Crystal  Symmetry  Theory  Result
ordered Ga0.5Al0.5N  P3m1  r2SCAN meta-GGA  RMS displacement per Cartesian direction of N atoms at 0 K 4.8 pm; RMS displacement per Cartesian direction of N atoms at 300 K 6.0 pm; RMS displacement per Cartesian direction of Al atoms at 0 K 4.2 pm; RMS displacement per Cartesian direction of Al atoms at 300 K 5.7 pm; RMS displacement per Cartesian direction of Ga atoms at 0 K 3.5 pm; RMS displacement per Cartesian direction of Ga atoms at 300 K 5.7 pm
S4SnSr2  Ama2  r2SCAN meta-GGA  RMS displacement per Cartesian direction of S atoms at 0 K 5.6 pm; RMS displacement per Cartesian direction of S atoms at 300 K 11.9 pm; RMS displacement per Cartesian direction of Sr atoms at 0 K 5.0 pm; RMS displacement per Cartesian direction of Sr atoms at 300 K 14.0 pm; RMS displacement per Cartesian direction of Sn atoms at 0 K 3.9 pm; RMS displacement per Cartesian direction of Sn atoms at 300 K 10.3 pm
AlGaMgSeTe3  P1  r2SCAN meta-GGA  RMS displacement per Cartesian direction of Mg atoms at 0 K 6.2 pm; RMS displacement per Cartesian direction of Mg atoms at 300 K 13.0 pm; RMS displacement per Cartesian direction of Al atoms at 0 K 5.5 pm; RMS displacement per Cartesian direction of Al atoms at 300 K 11.6 pm; RMS displacement per Cartesian direction of Ga atoms at 0 K 4.6 pm; RMS displacement per Cartesian direction of Ga atoms at 300 K 11.3 pm